First-principles data

NaGeNbO$_{5}$ (C2/c) by r²SCAN => distance to the convex hull 0.0 meV/atom, atomisation energy per atom 5.60 eV/atom, density ρ 4.34 g/cc
YRh4Ga2Al (R-3m), (0001) surface, ending in half a plane of Y over Rh by r²SCAN => perpendicular relaxation of the outermost yttrium atoms away from the slab's central plane -0.16 Å
Ce3Mg2Pt3Ga (Amm2) by r²SCAN => total DOS at the Fermi energy calculated with SOC 1.44 per eV per atom
CaY4AgAlBi (P21/m) by r²SCAN => density ρ 5.32 g/cc, ΔE vs. competing phases 65 meV/atom, atomisation energy per atom 3.89 eV/atom, Fermi-level density of states 0.67 per eV per atom
HfTiS2Se2 (P2/m) by HSE06+D3(BJ) (remark: doubtful: it includes the strain energy of another functional's geometry) => formation energy from the elements -1.54 eV/atom
β-CrPO4 (Cmcm) by r2SCAN+U => slope of ω(P) for the highest-energy phonon 3.2 cm-1/GPa, −d ln ω$_{max}$/d ln V 0.33, minimum mode Grüneisen parameter γ$_{min}$ (ω ≥ 50 cm-1) 0.21, bulk modulus 125 GPa
CeSe2I2 (C2/m) by r2SCAN+rVV10 => distance to the convex hull 39 meV/atom, atomisation energy per atom 3.77 eV/atom, density ρ 5.05 g/cc, heat of formation with spin-orbit effects included -1.234 eV/atom
HfIn$_{3}$ (I4/mmm) by r²SCAN => theoretical band-gap energy (incl. SOC) 0.00 eV
Ti$_{2}$PSe$_{2}$ (R$\bar{3}$m) by LDA => mean density of states in a window of roughly ±0.2 eV centred on E$_{F}$ 0.424 states/eV per atom
LaCuO$_{2}$ (P3m1) by DD-r2SCANH with spin-orbit coupling => E$_{g}$^dir − E$_{g}$ (DD-r2SCANH) 0.08 eV
HfGeTe (P4/nmm) by AM05 => softest optical mode frequency at q = 0 (negative if unstable) 79.33 cm^-1
RuIr$_{7}$ (Fm$\bar{3}$m) by r²SCAN => a-axis length 7.671 Å, density ρ 21.29 g/cc, average distance from each atom to its closest neighbor 2.712 Å